r2SCAN run on CaMgSi (calcium magnesium silicide) (space group Pnma, orthorhombic), T = 300 K finished: κ_ph = 5.7 W/(m·K), phonon thermal conductivity of the isotopically pure crystal = 5.9 W/(m·K), lattice thermal conductivity including grain-boundary scattering (100 nm grains) = 4.2 W/(m·K), phonon thermal diffusivity = 3.4 mm²/s, constant-volume volumetric heat capacity ρc_v = 1.67 MJ/(m³ K), heat-capacity-weighted anharmonic linewidth-to-frequency ratio in percent = 1.0